First-principles data

compound	space group	system	functional	remark	result
BeGeP2	I-42d	P self-interstitial	r2SCAN with HSE06 band edges	-	zero-phonon line (ZPL) for hole capture at q = 0 0.92 eV; lattice reorganization energy λ (h⁺ capture, initial q = 0) 0.74 eV
LaScGa4	P6/mmm	-	DFT (r2SCAN)	metallic, and in good metals electrons carry most of the heat	B/G 1.88; longitudinal speed of sound 4.55 km/s; shear wave velocity 2.54 km/s; average sound velocity 2.83 km/s; ΘD 309 K; amorphous limit of the lattice thermal conductivity 0.72 W/m·K
Sr2Zn2As3	C2/m	-	N12	-	heat of formation -0.66 eV per atom
Ag7Au3Sn	P3m1	-	DFT (r2SCAN)	-	interband ε2 at 3 eV 5.4; interband ε2 at 5 eV 3.9
BaNiTeO6	P312	-	r2SCAN and r2SCAN+U	signs depend on the cell's orientation	electro-optical coefficient r41 -0.77 pm/V; electro-optical coefficient r22 -0.74 pm/V
ZnNi3B4O10	P1	-	r2SCAN+U	-	electron effective mass 14.00 mₑ
TiAl5	Cmmm	-	DFT (r2SCAN)	-	electron occupation of the 3d subshell per titanium atom 3.2; occupied Ti 3d band centre relative to EF -1.96 eV; electron occupation of the 3p subshell per aluminum atom 2.1; occupied Al 3p band centre relative to EF -4.29 eV
Zr2CdIn	Cmmm	(201) surface	DFT (r2SCAN)	on (201), next to Zr	DFT-r2SCAN reaction barrier for NH3 dissociation from the adsorbed molecular precursor 1.13 eV; r2SCAN transition-state energy for NH3 dissociation -0.013 eV; DFT-r2SCAN energy of side-by-side NH3 dissociation products -1.48 eV
Ag2UF6	P-62m	-	DFT (r2SCAN)	doubtful	Debye temperature (elastic) 191.6 K
C3H7MgNO7	P212121	-	r2SCAN+rVV10	-	energy separation between the two highest valence bands 0.00 eV
MnO(SO4)	P-1	-	r2SCAN+U	-	first-neighbor distance r(S–O) 1.45 Å; first-neighbor distance r(Mn–O) 1.78 Å
NaLi2BaYCd2Sb4	P21/m	temperature: 600, bands: hse06, carriers: electrons, doping: 19	perturbation theory (r2SCAN)	-	electronic contribution to the dielectric constant as entered in AMSET 12.7
potassium hafnium fluoride	C2/c	p-type conduction	HSE06 with spin–orbit coupling	The holes are so heavy that they may hop rather than move in bands, which the calculation assumes	S (600 K, doping 1e+18 cm⁻³) 821 μV K⁻¹; S (600 K, doping 1e+19 cm⁻³) 622 μV K⁻¹; S (600 K, doping 1e+20 cm⁻³) 424 μV K⁻¹; S (600 K, doping 1e+21 cm⁻³) 221 μV K⁻¹
La4Mg3Sn	R-3m	-	DFT (r2SCAN)	-	electron occupation of the 5p subshell per tin atom 3.0; occupied Sn 5p band centre relative to EF -1.86 eV
Zr(NH3)F4	P-1	-	r2SCAN+rVV10	-	theoretical monolayer band gap 5.88 eV; theoretical minimum direct band gap of the monolayer 6.05 eV
KNa(O2)3	P-1	-	hybrid DFT (HSE06)	-	maximum magnitude of the atomic-sphere moment μ(O) 0.47 μ_B
AgSn2	Fm-3m	ε_biax = -0.8% in the (111) plane	vdW-DF	-	average volume per atom 29.1 Å^3/atom
Ti33.33O66.67 glass	-	substitutional Cu on the Ti site, averaged over sites, EF = E_VBM, chemical potentials from fcc Cu and ω-phase Ti	DFT (r2SCAN)	the same calculation in HSE06 failed its lab check; a learned potential made the glass	defect formation energy E_f in the -1 charge state 10.17 eV; defect formation energy E_f in the -2 charge state 11.26 eV; defect formation energy E_f in the -3 charge state 13.82 eV
Pt5AgP	P4/mmm	-	DFT (r2SCAN)	-	first-neighbor distance r(Pt–P) 2.43 Å; first-neighbor distance r(Pt–Ag) 2.77 Å
La3GaGe	Pmmn	-	DFT (r2SCAN)	-	interband ε2 at 0.5 eV 60; interband ε2 at 0.75 eV 44; interband ε2 at 1 eV 31; interband ε2 at 1.25 eV 27; interband ε2 at 1.5 eV 22; interband ε2 at 2 eV 17
KB3S5	P1	-	DFT-PBEsol	without LO-TO splitting	ω_max(Γ) 961 cm-1
Tl2AgICl6	C2/m	-	r2SCAN+rVV10	-	magnitude of the I quadrupole coupling constant 2794 MHz; highest pure quadrupole resonance frequency of iodine 837 MHz
MgAu2Ga	P63/mmc	-	DFT (r2SCAN)	-	ωp 6.5 eV; RMS Fermi speed 1.19 ×10⁶ m/s; logarithmic average phonon frequency ω_log 10 meV; Allen–Dynes root-mean-square phonon frequency ω2 14 meV; λ⟨ω²⟩ 62 meV²; phonon energy at which the cumulative electron-phonon coupling λ(ω) reaches half its total 8.9 meV
Ca8PtSn2	C2/m	-	DFT (r2SCAN)	-	ε1 at 633 nm 0.25; imaginary relative permittivity (2nk) at 633 nm 16
WFe4Ru	F-43m	-	DFT (r2SCAN)	-	ε1 at 633 nm -3.0; imaginary relative permittivity (2nk) at 633 nm 43
Mn0.25Ta0.75B2	P6/mmm	random substitutional alloy	DFT (r2SCAN)	-	average magnitude of the local Mn spin moment (atomic spheres) 3.49 μ_B
KHC3O2	P21/c	T = 300 K	DFT (r2SCAN)	-	wavenumber below which vibrational modes carry 50% of the heat current 42 cm-1; wavenumber below which vibrational modes carry 90% of the heat current 103 cm-1
Sc2IrAgGa4	Amm2	-	DFT (r2SCAN)	-	first-neighbor distance r(Ir–Ga) 2.55 Å; minimum Ga–Ga interatomic distance 2.56 Å; first-neighbor distance r(Ag–Ga) 2.60 Å; first-neighbor distance r(Sc–Ir) 2.81 Å; first-neighbor distance r(Sc–Ag) 2.84 Å
NaGdSe2	R-3m	-	LDA (VWN)	-	maximum local spin moment 6.910 μ_B
BiCrTe2	R-3m	-	r2SCAN+rVV10	-	plasma energy ħω_p 4.24 eV; √⟨v_F²⟩ 8.56 ×10⁵ m/s; bulk resistivity × electron mean free path 24.4 ×10⁻¹⁶ Ω m²; plasma frequency along the direction where it is lowest 0.36 eV; largest principal plasma frequency 5.19 eV; ρλ product along the best axis 16.3 ×10⁻¹⁶ Ω m²
Sr2MgAu	R3m	-	DFT (r2SCAN)	-	energy above the convex hull 63 meV per atom; energy of cohesion 2.60 eV per atom; ρ_calc 4.39 g/cm3; ΔEf with SOC -0.431 eV per atom
LiSr2ReO6	I4/m	holes	r2SCAN with spin–orbit coupling	-	S (900 K, doping 1e+18 cm⁻³) 879 μV K⁻¹; S (900 K, doping 1e+19 cm⁻³) 681 μV K⁻¹; S (900 K, doping 1e+20 cm⁻³) 483 μV K⁻¹; S (900 K, doping 1e+21 cm⁻³) 285 μV K⁻¹